DFT results

Pr2Mn4Si3Ge (space group #38)
functional: DFT (PBEsol)
volume: 15.7 Å³ per atom

Cs8As2Se (space group #71)
functional: r2SCAN+rVV10
distance to the next valence band: 0.00 eV

Cu2S (space group #4)
functional: DFT (r2SCAN)
nearest neighbours (Cu–S): 2.17 Å

Co5Pd3 (space group R3m)
functional: DFT (PBEsol)
density of states within about 0.2 eV of the Fermi level: 1.053 states/eV per atom
spin polarisation near the Fermi level: -66.61 %
largest spin moment on one atom: 1.944 μB

orthorhombic SrRuO3, dilute Ni impurity
functional: DFT (r2SCAN)
remark: it replaces Ru
heat of solution at saturation: -0.11 eV
change of volume: -1.1 Å³ per solute atom
solute moment: 1.6 μB

NaAgSe (space group #129)
functional: DFT (r2SCAN)
electron mass (in the ab plane): 0.12 m_e
electron mass (along c): 0.18 m_e

BaCaZn2Pb2 (space group #164)
functional: PET-OMAD-S (machine-learned potential)
shear modulus (Hill average): 22.50 GPa
Young's modulus (Hill average): 55.34 GPa
elastic constant C11: 82.64 GPa
elastic constant C12: 21.46 GPa
elastic constant C13: 22.64 GPa
elastic constant C33: 34.73 GPa

CdSbAs (space group #156)
functional: DFT (PBEsol)
density of states within about 0.2 eV of the Fermi level: 0.373 states/eV per atom
mean Fermi velocity: 8.606 10⁵ m/s
shear modulus (Hill average): 23.64 GPa
Young's modulus (Hill average): 61.92 GPa
elastic constant C11: 89.78 GPa
elastic constant C12: 28.90 GPa

YBiO4 (space group #14), p-type conduction
functional: r2SCAN with spin–orbit coupling
remark: The undoped crystal's own electrons and holes change the coefficient by 10 μV/K or more up to 10¹⁸ per cm³ at 900 K, and the second set's often at heavier doping and lower temperature too. Those values hang on the gap, and on giving electrons and holes the same relaxation time. r2SCAN usually makes a gap too narrow. HSE06 gives these bands a gap of 2.29 eV; The holes are so heavy that they may hop rather than move in bands, which the calculation assumes
highest power factor over relaxation time (300 K): 10 ×10¹⁰ W/(m K² s)
highest power factor over relaxation time (600 K): 16 ×10¹⁰ W/(m K² s)
highest power factor over relaxation time (900 K): 18 ×10¹⁰ W/(m K² s)

Ag3NbS2TeSe (space group Cm), +2% biaxial strain in the (001) plane, other dimensions held
functional: DFT (r2SCAN)
lowest optical phonon at the zone centre (negative if imaginary): 40.54 cm⁻¹
mean electronic relative permittivity: 5.202
long-wavelength refractive index (mean over directions): 2.281

film of titanium diselenide (0001) (P-3m1) on zinc orthostannate (101) (Imma) [spinel (111)]
functional: r2SCAN+rVV10
remark: this method failed a lab check: work of separation
work of separation: 0.671 J/m²

La3Ag2In2 (space group #12)
functional: DFT (r2SCAN)
mean Bader basin volume (La): 26.5 Å³
mean Bader basin volume (Ag): 27.1 Å³
mean Bader basin volume (In): 37.0 Å³

V12Au3Ge (space group #47)
functional: DFT (r2SCAN)
field gradient Vzz (Ge): 1.86 ×10²¹ V/m²
field gradient's asymmetry (Ge): 0.99
quadrupole coupling size (Ge): 8.81 MHz
highest NQR line (Ge): 1.35 MHz

Sc3Se2S2(100) surface (space group #12), terminated by a half layer of Sc over SeS
functional: DFT (r2SCAN)
surface energy: 0.86 J/m²

Fe7Ni (space group Cmmm)
functional: DFT (PBEsol)
energy of formation: 0.01 eV per atom

Fe14AlGe (space group Cmmm)
functional: DFT (r2SCAN)
volume: 11.9 Å³ per atom

AgIn5Se8 (space group #111), Se antisite on the In site (SeIn), 4m site (0, 0.5, 0.25), most favorable growth conditions for the defect
functional: r2SCAN+rVV10 with HSE06 band edges
formation energy with Fermi level at valence band top (charge +1): 1.00 eV
formation energy with Fermi level at valence band top (charge 0): 1.35 eV
formation energy with Fermi level at valence band top (charge -1): 2.09 eV

ReNiB2 (space group #38)
functional: BLYP
remark: doubtful: it includes the strain energy of another functional's geometry
energy of formation: -0.03 eV per atom

NbZr3Ga2 (space group #42)
functional: DFT (PBEsol)
shear modulus (Hill average): 73.88 GPa
Young's modulus (Hill average): 186.3 GPa
Drude plasma energy (mean over directions): 3.718 eV
resistivity times mean free path, ρλ (mean over directions): 12.79 10⁻¹⁶ Ω m²
Poisson's ratio (Hill average): 0.261
longitudinal speed of sound in a polycrystal: 5.539 km/s

VCrIrPt (space group #47)
functional: DFT (r2SCAN)
log moment slope with log volume: 2.02
hydrostatic bulk modulus: 226 GPa

Mg4B6O12Se (space group I-43m)
functional: DFT (r2SCAN)
electron Frohlich coupling: 2.13
electron polaron binding: 174 meV
electron polaron mass: 0.72 m_e
hole Frohlich coupling: 5.09
hole polaron binding: 436 meV
hole polaron mass: 14 m_e

Ir6Al2B (space group #225)
functional: DFT (r2SCAN)
plasma frequency: 4.56 eV
rms Fermi velocity: 5.09 ×10⁵ m/s
resistivity times mean free path: 12.6 ×10⁻¹⁶ Ω m²

Ru2CoNiAl4 (space group #99)
functional: mBEEF
energy of formation: -0.79 eV per atom

Ti3WN4 (space group #99), non-spin-polarized
functional: DFT (r2SCAN)
energy of formation: -1.45 eV per atom